Simulation summary

Formula, Space group, Functional, Remark, Result
SnZn2Se2Te, P-3m1, DFT-PBEsol, -, volume of the conventional unit cell (6 atoms) 133.3 Å³
Rh5Ge3, Pbam, DFT-PBEsol, -, volume of the conventional unit cell 221.9 Å³; number of atoms in the cell 16
CuAl3Te5, P1, BEEF-vdW, -, volume of the conventional unit cell 280.0 Å³; number of atoms in the cell 9
Sc3Ti3C4, C2/m, DFT (r2SCAN), -, volume of the conventional unit cell 551.2 Å³; number of formula units Z 4
TaRuCN, P3m1, PET-OMat-S (machine-learned potential), -, volume of the conventional unit cell 129.0 Å³; number of formula units Z 3
KSmSn, P4/nmm, DFT (r2SCAN), -, volume of the conventional unit cell (6 atoms) 250.1 Å³
TaWN2, P3m1, PET-OMat-S (machine-learned potential), -, volume of the conventional unit cell 50.26 Å³; number of formula units Z 1; volume per atom 12.57 Å³
MnZnCo2Se4, P-42m, hybrid DFT (HSE06), -, volume of the conventional unit cell 194.5 Å³; number of formula units Z 1
ZrTa2C3, P-3m1, MACE-MPA-0 (machine-learned potential), -, volume of the conventional unit cell 70.28 Å³; number of atoms in the cell 6
Ge2Ga2Te5, P-3m1, rev-vdW-DF2, -, volume of the conventional unit cell 243.2 Å³; number of formula units Z 1
MgAg2Sn, P4/mmm, MS1, -, volume of the conventional unit cell 76.12 Å³; number of atoms in the cell 4
TaPt2S2Se4, P3m1, rev-vdW-DF2, -, volume of the conventional unit cell (Z = 1) 188.0 Å³; volume per atom 20.89 Å³
TiPtSi, F-43m, rVV10, -, volume of the conventional unit cell (12 atoms) 208.9 Å³; volume per atom 17.41 Å³
Y4O3N2, Cmcm, DFT (r2SCAN), -, volume of the conventional unit cell 513.0 Å³; number of formula units Z 4
Ag3PS3, R3c, MACE-MPA-0 (machine-learned potential), doubtful: it relaxed to a cell whose proportions differ from the given one's by over 8%, "volume of the conventional unit cell (hexagonal axes, 42 atoms) 918.2 Å³; volume per atom 21.86 Å³"
TaO, Pm-3m, DFT-PBEsol, -, volume of the conventional unit cell (Z = 3) 73.76 Å³
In3W, Fm-3m, PW91, -, volume of the conventional unit cell 345.2 Å³; number of atoms in the cell 16; volume per atom 21.57 Å³
zinc blende cadmium sulfide, F-43m, DFT-PBEsol, -, volume of the conventional unit cell (Z = 4) 198.6 Å³
RbLiHgSe2, I-4m2, SevenNet-0 (machine-learned potential), -, volume of the conventional unit cell 281.5 Å³; number of formula units Z 2; volume per atom 28.15 Å³
InGa2P3, P3m1, PET-OMat-S+D3(BJ) (machine-learned potential), -, volume of the conventional unit cell 131.6 Å³; number of formula units Z 1
rhombohedral graphite (carbon), R-3m, vdW-DF, -, volume of the conventional unit cell (hexagonal axes) 52.63 Å³; number of atoms in the cell 6
Ag6Al, C2/m, GFN1-xTB (tight binding), doubtful: it relaxed to a cell whose proportions differ from the given one's by over 8%, volume of the conventional unit cell (14 atoms) 258.7 Å³
Cr3W3Os2S8, P1, MACE-MPA-0 (machine-learned potential), -, volume of the conventional unit cell (16 atoms) 238.1 Å³
Ga4P3Sb, I-42m, N12, -, volume of the conventional unit cell 347.4 Å³; number of formula units Z 2